DFT results

Fe₃Ni₅B₄ in Pm | DFT (PBE) | E_form: -0.25 eV atom⁻¹
Rb₄AgPbBi₂ in Pma2 | r2SCAN+rVV10 | E_form: -0.38 eV atom⁻¹
Na₃F₅ in P-3m1 | DFT (r2SCAN) | E_form: -2.19 eV atom⁻¹
wurtzite BeO in P63mc | DFT (PBEsol) | E_form: -2.85 eV atom⁻¹; vs experimental value: formation enthalpy = -610.9 kJ/mol (298 K)
YNi2B2C in I4/mmm | DFT (r2SCAN) | E_form: -0.56 eV atom⁻¹
Zr4PdSb in I422 | DFT (r2SCAN) | E_form: -0.56 eV atom⁻¹
Rb₂MnI₄ in P2₁/m | r2SCAN+U | E_form: -1.37 eV atom⁻¹
HfTa3Al2C2 in P3m1 | DFT (PBEsol) | E_form: -0.63 eV atom⁻¹
TiIrP in F-43m | vdW-DF3-opt2 | E_form: -0.92 eV atom⁻¹
ZrTiSe₄S₂ in Pm | vdW-DF-cx | E_form: -1.06 eV atom⁻¹
Ta2TcSbS6 in C2/m | optB86b-vdW | E_form: -0.95 eV atom⁻¹
TiAgAl in I4mm | DFT (PBE) | E_form: -0.22 eV atom⁻¹
BaMnAsF in P4/nmm | DFT (r2SCAN) | E_form: -2.22 eV atom⁻¹
Hf₂FeP₂ in P-3m1 | r2SCAN+rVV10 | E_form: -1.08 eV atom⁻¹
TiNbCo₆ in P-6m2 | BLYP (remark: doubtful: it includes the strain energy of another functional's geometry) | E_form: -0.14 eV atom⁻¹
CdMgAl₄O₈ in F-43m | DFT (LDA) | E_form: -3.11 eV atom⁻¹